First-principles data

[r2SCAN meta-GGA] iridium trioxide (space group Im-3): unit-cell volume = 368.0 Å³, number of formula units Z = 8
[r2SCAN meta-GGA] Mo5Ru3 (space group P4/mmm): unit-cell volume (Z = 1) = 120.5 Å³
[r2SCAN meta-GGA] palladium aluminate (space group P21/c): volume of the conventional unit cell = 143.9 Å³, number of formula units Z = 2, volume per atom = 10.28 Å³
[r2SCAN meta-GGA] La16Ni8O33 (space group I-4): volume of the conventional unit cell (114 atoms) = 1514 Å³
[r2SCAN meta-GGA] CoBe2 (space group Cmcm): unit-cell volume (Z = 4) = 99.12 Å³, volume per atom = 8.260 Å³
[rVV10] W2MoS6 (space group Cm): cell volume (Z = 2) = 333.7 Å³
[r2SCAN+rVV10] MgNb2RuSe6 (space group P63/mcm): unit cell volume (20 atoms) = 428.0 Å³
[DFT (PBEsol)] FePt6Ni (space group P4/mmm): conventional cell volume = 113.0 Å³, number of formula units Z = 1
[MACE-MPA-0 (machine-learned potential)] In2CN (space group R-3m): conventional cell volume (hexagonal axes) = 325.0 Å³, number of atoms in the cell = 24
[r2SCAN meta-GGA] K2LiAlP2 (space group Ibam): cell volume V = 552.0 Å³, number of atoms in the cell = 24
[DFT (PBE)] HfZrVN3 (space group P3m1) (remark: doubtful): volume of the conventional unit cell (6 atoms) = 65.46 Å³
[r2SCAN meta-GGA] Ca5Al2P6 (space group Pbam): cell volume = 571.0 Å³, number of formula units Z = 2, volume per atom = 21.96 Å³
[r2SCAN meta-GGA] MgZnSSe (space group P3m1): volume of the unit cell = 91.02 Å³, number of formula units Z = 1, volume per atom = 22.76 Å³
[SevenNet-l3i5 (machine-learned potential)] Sc2TaNbO8 (space group C2): volume of the unit cell (24 atoms) = 273.6 Å³
[r2SCAN+rVV10] PdAlTe2 (space group R-3m): unit cell volume (hexagonal axes, Z = 6) = 583.7 Å³
[r2SCAN meta-GGA] La4PtGa (space group P21/m): cell volume V (Z = 2) = 378.5 Å³
[r2SCAN+D3(BJ)] Al2SeS (space group P-6m2): volume of the conventional unit cell = 185.9 Å³, number of formula units Z = 2
[r2SCAN+D3(BJ)] selenium (space group C2/m): volume of the conventional unit cell = 463.6 Å³, number of atoms in the cell = 16
[PET-MAD-S 1.6+D3(BJ) (machine-learned potential)] CuAgZnSiSe4 (space group I-4): conventional cell volume = 355.1 Å³, number of atoms in the cell = 16
[r2SCAN+rVV10] SrNiAgGa (space group R3m): cell volume (hexagonal axes) = 256.1 Å³, number of atoms in the cell = 12
[SevenNet-l3i5 (machine-learned potential)] Al2PSb (space group R3m): conventional cell volume (hexagonal axes) = 302.9 Å³, number of formula units Z = 3
[DFT (PBE)] magnesium tin nitride (space group P3m1): volume of the conventional unit cell = 57.77 Å³, number of atoms in the cell = 4
[GFN1-xTB (tight binding)] Si2Ge3C (space group Imm2): volume of the unit cell (Z = 2) = 233.7 Å³, volume per atom = 19.48 Å³
[r2SCAN meta-GGA] FeCoGe2 (space group R-3m): cell volume (hexagonal axes) = 2577 Å³, number of formula units Z = 42